DFT results

SbSe (space group Cmce) was studied in r²SCAN+D4, harmonic, at constant volume, where its r2SCAN harmonic phonon heat capacity at 298 K equals 48.4 J/(mol K).

Within r2SCAN meta-GGA, CuSrBaGeSi2 (space group Fmmm, No. 69) is found to have a ΔE_hull of 19 meV/atom, a cohesive energy (E_coh) of 4.03 eV atom⁻¹, a density of states at the Fermi level of 0.16 per eV per atom, an unenhanced Sommerfeld coefficient γ of 2.28 mJ/(mol K²) and a ρ_calc of 4.73 g/cm^3.

Within PBEsol+DMFT, the W-Ni compound WNi2 (space group Immm, No. 71) is found to have a γ of 5.025 mJ/(mol K²).

Within r2SCAN meta-GGA, the Ag-Au-In compound AgAu4In (space group Cmmm, No. 65) is found to have a ΔE_hull of 29 meV/atom, a cohesive energy (E_coh) of 3.26 eV atom⁻¹, a density of states at the Fermi level of 0.29 per eV per atom, an unenhanced Sommerfeld coefficient γ of 4.08 mJ/(mol K²), a ρ_calc of 15.34 g/cm^3 and a formation enthalpy with spin-orbit coupling of -0.099 eV atom⁻¹.

the Eu-Au compound EuAu (space group Pnma, No. 62) was studied in r2SCAN meta-GGA, where its ΔE_hull equals 0.0 meV/atom, its cohesive energy (E_coh) equals 3.67 eV atom⁻¹, its density of states at the Fermi level equals 0.70 per eV per atom, its unenhanced Sommerfeld coefficient γ equals 3.30 mJ/(mol K²), its ρ_calc equals 10.69 g/cm^3 and its formation enthalpy with spin-orbit coupling equals -0.880 eV atom⁻¹.

Within r2SCAN meta-GGA, LiNpHfS4 (space group Imma) is found to have a ΔE_hull of 35 meV/atom, a cohesive energy (E_coh) of 5.32 eV atom⁻¹, a density of states at the Fermi level of 0.04 per eV per atom, an unenhanced Sommerfeld coefficient γ of 0.63 mJ/(mol K²), a ρ_calc of 5.45 g/cm^3 and a formation enthalpy with spin-orbit coupling of -1.849 eV atom⁻¹.

Within PBEsol+DMFT, the (1 1 0) surface plane of iridium cobalt germanide (IrCoGe2) (space group P4/mmm, No. 123) (6.2 Å thick film) is found to have a γ of 16.972 mJ/(mol K²).

Within r²SCAN+rVV10, barium mercury antimonide (BaHg3Sb) (space group I4mm, No. 107) is found to have a ΔE_hull of 0.0 meV/atom, a cohesive energy (E_coh) of 1.98 eV atom⁻¹, a density of states at the Fermi level of 0.18 per eV per atom, an unenhanced Sommerfeld coefficient γ of 2.10 mJ/(mol K²), a ρ_calc of 9.72 g/cm^3 and a formation enthalpy with spin-orbit coupling of -0.560 eV atom⁻¹.

the Ca-In-Sn compound CaIn6Sn5 (space group Immm, No. 71) was studied in r2SCAN meta-GGA, where its ΔE_hull equals 109 meV/atom, its cohesive energy (E_coh) equals 2.77 eV atom⁻¹, its density of states at the Fermi level equals 0.46 per eV per atom, its unenhanced Sommerfeld coefficient γ equals 13.1 mJ/(mol K²), its ρ_calc equals 6.82 g/cm^3 and its formation enthalpy with spin-orbit coupling equals -0.039 eV atom⁻¹.

Hf2NbRh (space group P4/mmm) was studied in r2SCAN meta-GGA, where its ΔE_hull equals 32 meV/atom, its cohesive energy (E_coh) equals 6.61 eV atom⁻¹, its density of states at the Fermi level equals 0.87 per eV per atom, its unenhanced Sommerfeld coefficient γ equals 8.16 mJ/(mol K²), its ρ_calc equals 12.43 g/cm^3 and its formation enthalpy with spin-orbit coupling equals -0.465 eV atom⁻¹.

the La-Ir-Zn compound LaIr2Zn4 (space group P42/mnm, No. 136) was studied in r2SCAN meta-GGA, where its ΔE_hull equals 31 meV/atom, its cohesive energy (E_coh) equals 3.92 eV atom⁻¹, its density of states at the Fermi level equals 0.34 per eV per atom, its unenhanced Sommerfeld coefficient γ equals 5.60 mJ/(mol K²), its ρ_calc equals 10.83 g/cm^3 and its formation enthalpy with spin-orbit coupling equals -0.461 eV atom⁻¹.

vanadium iron boride (VFe2B4) (space group Immm, No. 71) was studied in PBEsol+DMFT, where its γ equals 42.161 mJ/(mol K²).

NbNiRhIn (space group F-43m) was studied in r2SCAN meta-GGA, where its ΔE_hull equals 96 meV/atom, its cohesive energy (E_coh) equals 5.03 eV atom⁻¹, its density of states at the Fermi level equals 0.78 per eV per atom, its unenhanced Sommerfeld coefficient γ equals 7.32 mJ/(mol K²) and its ρ_calc equals 9.89 g/cm^3.

Within r2SCAN meta-GGA, BaPt(PO4)2 (space group C2/m) is found to have a phonon entropy Sph(100 K) of 64 J/(mol K), a phonon entropy Sph(200 K) of 146 J/(mol K), a phonon entropy Sph(298 K) of 216 J/(mol K), a phonon entropy Sph(600 K) of 378 J/(mol K) and a phonon entropy Sph(1000 K) of 517 J/(mol K).

Within r2SCAN meta-GGA, the Pt-Zr-In compound Pt2ZrIn (space group Pmmn, No. 59) is found to have a ΔE_hull of 57 meV/atom, a cohesive energy (E_coh) of 5.77 eV atom⁻¹, a density of states at the Fermi level of 0.56 per eV per atom, an unenhanced Sommerfeld coefficient γ of 5.32 mJ/(mol K²), a ρ_calc of 13.86 g/cm^3 and a formation enthalpy with spin-orbit coupling of -0.885 eV atom⁻¹.

Within r2SCAN meta-GGA, the Sr-Rh-Al compound Sr2RhAl3 (space group P63/mmc, No. 194) is found to have a ΔE_hull of 89 meV/atom, a cohesive energy (E_coh) of 3.77 eV atom⁻¹, a density of states at the Fermi level of 0.50 per eV per atom, an unenhanced Sommerfeld coefficient γ of 7.08 mJ/(mol K²) and a ρ_calc of 4.51 g/cm^3.

the Ta-Mo compound Ta4Mo (space group R-3m, No. 166) was studied in PBEsol+DMFT, where its γ equals 14.495 mJ/(mol K²).

gallium silicide (GaSi23) (space group Pm-3n, No. 223) was studied in r2SCAN meta-GGA, where its CV,m at 50 K equals 77 J/(mol K), its CV,m at 100 K equals 202 J/(mol K), its CV,m at 200 K equals 396 J/(mol K), its CV,m at 298 K equals 487 J/(mol K), its CV,m at 600 K equals 566 J/(mol K) and its CV,m at 1000 K equals 588 J/(mol K).

Within r2SCAN meta-GGA, Ca2ZrS4 (space group Pbam) is found to have a CV,m at 50 K of 35.7 J/(mol K), a CV,m at 100 K of 93.1 J/(mol K), a CV,m at 200 K of 144.9 J/(mol K), a CV,m at 298 K of 160.3 J/(mol K), a CV,m at 600 K of 170.8 J/(mol K) and a CV,m at 1000 K of 172.9 J/(mol K).

Within PBEsol+DMFT, the Hf-Co-Ga compound HfCoGa2 (space group Cmcm, No. 63) is found to have a γ of 4.592 mJ/(mol K²).

Within PBEsol+DMFT, the Mn-Cu-Al compound MnCu4Al5 (space group P4/mmm, No. 123) (-2.25% biaxial strain parallel to (100)) is found to have a γ of 30.84 mJ/(mol K²).

EuFeTeO6 (space group P-31c) was studied in r²SCAN+U, where its phonon entropy Sph(50 K) equals 12.6 J/(mol K), its phonon entropy Sph(100 K) equals 44.1 J/(mol K), its phonon entropy Sph(200 K) equals 113.4 J/(mol K), its phonon entropy Sph(298 K) equals 174.6 J/(mol K), its phonon entropy Sph(600 K) equals 309.6 J/(mol K) and its phonon entropy Sph(1000 K) equals 418.5 J/(mol K).

Within PET-OMAD-S (machine-learned potential), Mg2SnSiP4 (space group I-4) is found to have an average linear CTE at 300 K of 3.073 ppm/°C, a Grüneisen γ(300 K) of 0.385, an isobaric heat capacity at 300 K of 172.72 J/(mol K) and a S at 298.15 K of 207.36 J/(mol K).

the Y-W-Fe-Co compound YWFe6Co5 (space group Imm2, No. 44) was studied in r2SCAN meta-GGA, where its ΔE_hull equals 195 meV/atom, its cohesive energy (E_coh) equals 4.88 eV atom⁻¹, its density of states at the Fermi level equals 0.64 per eV per atom, its unenhanced Sommerfeld coefficient γ equals 19.6 mJ/(mol K²), its ρ_calc equals 8.83 g/cm^3 and its formation enthalpy with spin-orbit coupling equals 0.020 eV atom⁻¹.

the La-Cu-Sn compound La3Cu2Sn4 (space group C2/m, No. 12) was studied in r2SCAN meta-GGA, where its ΔE_hull equals 23 meV/atom, its cohesive energy (E_coh) equals 4.32 eV atom⁻¹, its density of states at the Fermi level equals 0.35 per eV per atom, its unenhanced Sommerfeld coefficient γ equals 7.47 mJ/(mol K²), its ρ_calc equals 7.23 g/cm^3 and its formation enthalpy with spin-orbit coupling equals -0.693 eV atom⁻¹.

Within r2SCAN meta-GGA, YCo4Ga (space group P6/mmm) is found to have a ΔE_hull of 23 meV/atom, a cohesive energy (E_coh) of 4.54 eV atom⁻¹, a density of states at the Fermi level of 0.69 per eV per atom, an unenhanced Sommerfeld coefficient γ of 9.78 mJ/(mol K²) and a ρ_calc of 7.62 g/cm^3.

Within r2SCAN meta-GGA, Y3O4Br (space group Cmcm, No. 63) is found to have a phonon entropy Sph(50 K) of 18.4 J/(mol K), a phonon entropy Sph(100 K) of 57.6 J/(mol K), a phonon entropy Sph(200 K) of 132.8 J/(mol K), a phonon entropy Sph(298 K) of 193.6 J/(mol K), a phonon entropy Sph(600 K) of 318.4 J/(mol K) and a phonon entropy Sph(1000 K) of 417.6 J/(mol K).

magnesium cadmium selenide (MgCdSe2) (space group Pc, No. 7) was studied in r²SCAN+rVV10, where its phonon entropy Sph(50 K) equals 26.4 J/(mol K), its phonon entropy Sph(100 K) equals 62.4 J/(mol K), its phonon entropy Sph(200 K) equals 117.2 J/(mol K), its phonon entropy Sph(298 K) equals 153.6 J/(mol K), its phonon entropy Sph(600 K) equals 221.6 J/(mol K) and its phonon entropy Sph(1000 K) equals 272.0 J/(mol K).

Within PBEsol+DMFT, IrCoSi2 (space group P21) is found to have a γ of 1.496 mJ/(mol K²).

Within r2SCAN meta-GGA, chalcopyrite CuBSe2 (space group I-42d, No. 122) is found to have a V(300 K) of 17.10 Å³ per atom, a ρ(300 K) of 5.64 g/cm^3, a static bulk modulus B0 of 98 GPa, a bulk modulus of elasticity at 0 K of 95 GPa, a bulk modulus of elasticity at 300 K of 93 GPa and a heat capacity Cp at 300 K of 86.4 J/(mol K).

Within r²SCAN+rVV10, potassium sodium indium phosphide (K2NaInP2) (space group Ibam, No. 72) is found to have a phonon entropy Sph(50 K) of 25.8 J/(mol K), a phonon entropy Sph(100 K) of 78.0 J/(mol K), a phonon entropy Sph(200 K) of 160.2 J/(mol K), a phonon entropy Sph(298 K) of 214.8 J/(mol K), a phonon entropy Sph(600 K) of 316.8 J/(mol K) and a phonon entropy Sph(1000 K) of 392.4 J/(mol K).

Within r2SCAN meta-GGA, magnesium ruthenium iridium phosphide (Mg2RuIrP2) (space group Ibam, No. 72) is found to have a ΔE_hull of 111 meV/atom, a cohesive energy (E_coh) of 4.53 eV atom⁻¹, a density of states at the Fermi level of 0.34 per eV per atom, an unenhanced Sommerfeld coefficient γ of 4.74 mJ/(mol K²), a ρ_calc of 7.12 g/cm^3 and a formation enthalpy with spin-orbit coupling of -0.590 eV atom⁻¹.